LiLa2O3H (Immm, No. 71) by PBEsol -> lowest optical phonon at the zone centre (negative if imaginary) 98.23 cm⁻¹
HfSnTe4 (Cmc21) by r2SCAN+rVV10 -> formation energy -0.57 eV per atom